DFT results

When Rb₃CeBi₂Te₆ (rubidium cerium bismuth telluride) (C2/m, #12) is calculated with r2SCAN+rVV10, the E_form is -1.0 eV per atom. When BrClCs₆O₂ (Cmmm, #65) is calculated with LAK, the calculated band gap is 0.8 eV. We ran DFT-r2SCAN on Sc₃Ni₈Ir intermetallic (R3m, #160) and found that its total magnetic moment per atom is 0.2 μ_B/atom. When Ba2ZnSc(BO3)3 (P-1) is calculated with DFT-r2SCAN, the first moment of the normalized barium partial phonon density of states is 102 cm-1, the first moment of the normalized zinc partial phonon density of states is 178 cm-1, the first moment of the normalized scandium partial phonon density of states is 288 cm-1, the first moment of the normalized boron partial phonon density of states is 895 cm-1 and the first moment of the normalized oxygen partial phonon density of states is 474 cm-1. We ran r2SCAN+U+rVV10 on Cs₂Mn₃I₈ (cesium manganese iodide) (C2/m, #12) and found that its magnitude of ms(Mn) with SOC is 4.62 μB. We ran DFT-r2SCAN on W substituting for Ti at the TiN(001)/Si(001) interface (areal density 0.67 × 10¹⁴ cm⁻²) (remark: an idealized interface; this method failed its lab check) and found that its change in the conduction-band Schottky barrier with dopant segregation (doped − undoped) is -0.01 eV. We ran DFT-r2SCAN on LaPdIn intermetallic (P6̄2m, #189) and found that its magnitude of CQ(In) is 48.9 MHz and its highest NQR transition frequency for In is 7.81 MHz. When Ba₄MgO₁₂Sb₃ (Im3̄m, #229) is calculated with DFT-r2SCAN, the abs. cross section per particle volume (small sphere in water, 400–700 nm) is 0.58 μm²/μm³ and the abs. cross section per particle volume (small sphere in water, 700–1350 nm) is 9.6 μm²/μm³. When Ni3GeS5 (P212121) is calculated with r2SCAN+rVV10, the E_form is -0.4 eV per atom. When C-type CrO₉P₃ (Cc, #9) is calculated with r2SCAN+U, the P–O nearest-neighbor distance is 1.48 angstrom and the Cr–O nearest-neighbor distance is 1.94 angstrom. When AlLaO3 (R-3c) is measured, a = 3.79 Å (pseudo-cubic perovskite, single crystal, pseudo-cubic lattice parameter). When rhombohedral AlLaO₃ (R3̄c, #167) is calculated with vdW-DF3-opt2, the a-axis length is 5.373 angstrom and the c lattice constant is 13.105 angstrom. When Fe₂V₃O₈ (iron vanadium oxide) (Cmc2₁, #36) is calculated with r2SCAN+U, the avg. Bader vol. (Fe) is 8.6 Å^3, the avg. Bader vol. (V) is 7.4 Å^3 and the avg. Bader vol. (O) is 12.3 Å^3. We ran r2SCAN with HSE06 band edges on Mgᵢ in CaMgSi (calcium magnesium silicide) (Pnma, #62) (defect formation energy minimized over growth conditions) (remark: further charges may be stable) and found that its defect formation energy at mid-gap is 2.70 eV. We ran DFT-r2SCAN on Ba₈Pd₂Pt intermetallic (C2/m, #12) (remark: metallic, and in good metals electrons carry most of the heat) and found that its B/G ratio is 2.66, its P-wave velocity VP is 2.22 km/s, its S-wave velocity VS is 1.11 km/s, its mean sound speed is 1.25 km/s, its θ_Debye is 103 K and its κ_min is 0.19 W/mK. When Zr2VNiGe2 (P-4m2) is calculated with DFT-HSE06, the D(E) averaged from about 0.2 eV below to about 0.2 eV above EF is 0.380 states/eV per atom, the near-EF spin polarization is -3.96 % and the highest spin moment of any atom is 1.753 μB. We ran DFT-r2SCAN on Hf4C3 (R-3m) and found that its a-axis length is 3.290 angstrom, its c lattice constant is 31.86 angstrom, its mass density is 12.51 g/cm^3 and its mean nearest-neighbour (NN) spacing is 2.263 angstrom.